Simulation summary

| crystal | symmetry | case | observed | functional | remark | surface electron affinity [eV] |
|---|---|---|---|---|---|---|
| Zn(NO3)2·2H2O | P2_1/c, monoclinic | (100) face, terminated by O over H, from the bulk band edges | - | HSE06 hybrid DFT | - | 3.58 |
| strontium zinc niobate | P-3m1, trigonal | (01-11) face, terminated by Sr3O3 over ZnNb2O6, from the bulk band edges | - | r2SCAN meta-GGA | - | 1.22 |
| α-Gd2NCl3 | - | (110) face, terminated by half a plane of Cl over Cl, pattern: 2 of 2 that end so, from the bulk band edges | - | HSE06 hybrid DFT | - | 2.33 |
| niobium iron antimonide half-Heusler | - | (111) face, terminated by Sb over Fe, from the bulk band edges | - | HSE06 hybrid DFT | - | 3.92 |
| Mg14CdZnO16 | Pmmm | (001) surface, ending in Mg2CdZnO4 over Mg4O4, from the bulk band edges | - | HSE06 hybrid DFT | - | 0.33 |
| C12H14N2NiO4 | C2/c, monoclinic | (10-1) face, terminated by half a plane of H over 0.5 H (out of C2H), half a plane of H, half a plane of N, half a plane of C, half a plane of CH, half a plane of H, half a plane of H, H, H, half a plane of CH, half a plane of C, half a plane of N, half a plane of H, C2H0.5 (out of C2H), O, half a plane of H and O, from the bulk band edges | - | r2SCAN+rVV10 | - | 2.94 |
| yttrium chromate(V) | I4_1/a, tetragonal | (001) face, terminated by 2 O over YCr, from the bulk band edges | - | r2SCAN+U | - | 5.49 |
| Pb4SnTe5 | I4/mmm | (001) surface, 16.0 Å film | - | r2SCAN meta-GGA | - | 3.65 |
| SrRu2O6 | P6_3/mcm, hexagonal | (10-11) face, 4.1 Å slab | - | WC | - | 5.24 |
| cadmium iodide | P-3m1, trigonal | ultrathin sheet, 4-layer slab | - | rVV10 | - | 4.30 |
| CuGaSeS | Cc, monoclinic | (11-1) face, terminated by Cu over S, from the bulk band edges | - | r2SCAN meta-GGA | - | 4.28 |
| NbRuSb half-Heusler | - | (110) face, terminated by NbRuSb over NbRuSb, from the bulk band edges | - | HSE06 hybrid DFT | - | 3.48 |
| Ba3SrIrO6 | R-3c, rhombohedral | (11-20) face, terminated by 2 Ba over 2 O, from the bulk band edges | - | HSE06 hybrid DFT | - | 1.36 |
| cesium tetrathiotungstate | Pnma, orthorhombic | (100) face, terminated by CsS over CsS2, from the bulk band edges | - | r2SCAN+rVV10 | - | 2.91 |
| 1T-palladium diselenide | - | ultrathin sheet, 1 monolayer | PdSe2 (Pbca): surface electron affinity 4.35 eV (nanostructure, 10.5 nm thick nanosheet) | HSE06+D3(BJ) | - | 4.71 |
| CoMoF6 | R-3, rhombohedral | (0001) face, terminated by 3 F over Mo, from the bulk band edges | - | r2SCAN+U | - | 6.22 |
| Sr(AsF6)F | P-1, triclinic | (1-10) face, terminated by F over F and F, from the bulk band edges | - | HSE06 hybrid DFT | - | 3.84 |
| thallium(I) nitrate-III | Pnma, orthorhombic | (100) face, terminated by 2 O over N, from the bulk band edges | - | r2SCAN meta-GGA | - | 3.47 |
| monoclinic zinc metasilicate pyroxene | - | (100) face, terminated by half a plane of Zn over 2 O, from the bulk band edges | - | HSE06 hybrid DFT | - | 1.83 |
| RhVO4 | Cmcm | (001) surface, ending in half a plane of Rh over O, from the bulk band edges | - | HSE06 hybrid DFT | - | 4.37 |
| C5H9ErN2O8 | C222_1, orthorhombic | (100) face, terminated by half a plane of H6C4 over 2 H, from the bulk band edges | - | HSE06 hybrid DFT | 4f levels left out | 1.70 |
| nowackiite (Cu6Zn3As4S12) | - | (10-11) face, terminated by Zn over As (out of AsS), S (out of ZnS) and AsS, from the bulk band edges | - | HSE06 hybrid DFT | - | 3.39 |
| TmNiBi | F-43m, cubic | (111) face, terminated by Bi over Ni, from the bulk band edges | - | r2SCAN meta-GGA | 4f levels left out | 4.40 |
| silver copper sulfide | Pnma, orthorhombic | (100) face, 15.9 Å slab | - | DFT-LDA | - | 3.52 |